Calculations on TaS3 (space group P21/m) with r2SCAN+rVV10, harmonic, at constant volume yield a harmonic heat capacity at 298 K by r2SCAN of 88.0 J/(mol K). With r²SCAN, we obtain for Y2Co2Al (space group Immm) an energy above hull of 8 meV/atom, a cohesive energy of 4.53 eV/atom, a states at Fermi level of 0.42 per eV per atom, an unenhanced Sommerfeld coefficient of 4.95 mJ/(mol K²) and a density of 5.60 g/cm³. With r²SCAN, we obtain for Sc6InBi (space group P4/mmm) an energy above hull of 49 meV/atom, a cohesive energy of 4.00 eV/atom, a states at Fermi level of 0.68 per eV per atom, an unenhanced Sommerfeld coefficient of 12.80 mJ/(mol K²), a density of 5.22 g/cm³ and a formation energy with spin-orbit coupling of -0.375 eV/atom. With r²SCAN, we obtain for germania (GeO2) (space group I-4m2) an isochoric heat capacity (50 K) of 10.2 J/(mol K), an isochoric heat capacity (100 K) of 23.4 J/(mol K), an isochoric heat capacity (200 K) of 41.1 J/(mol K), an isochoric heat capacity (298 K) of 52.2 J/(mol K), an isochoric heat capacity (600 K) of 66.6 J/(mol K) and an isochoric heat capacity (1000 K) of 71.4 J/(mol K). Measurements on GeO2 (phase not stated) find a heat capacity of 52.1 J/(mol K) (298 K). Calculations on Ca3Sc2(SeO3)6 (space group R-3c) with r²SCAN yield a vibrational entropy (50 K) of 49 J/(mol K), a vibrational entropy (100 K) of 171 J/(mol K), a vibrational entropy (200 K) of 418 J/(mol K), a vibrational entropy (298 K) of 618 J/(mol K), a vibrational entropy (600 K) of 1050 J/(mol K) and a vibrational entropy (1000 K) of 1401 J/(mol K). Calculations on Ta2VIr (space group P42/mmc) with r²SCAN yield an energy above hull of 78 meV/atom, a cohesive energy of 7.40 eV/atom, a states at Fermi level of 0.45 per eV per atom, an unenhanced Sommerfeld coefficient of 4.24 mJ/(mol K²), a density of 15.75 g/cm³ and a formation energy with spin-orbit coupling of -0.491 eV/atom. Calculations on Rh18Zn10AlB8 (space group P4/mbm) with r2SCAN, quasi-harmonic to first order, at constant pressure, with the electrons' part, if any yield a heat capacity at constant pressure at 300 K by r2SCAN of 829 J/(mol K). Calculations on Ti2IrSi2 (space group Immm) with PBEsol+DMFT yield an electronic heat capacity coefficient γ of 11.915 mJ/(mol K²).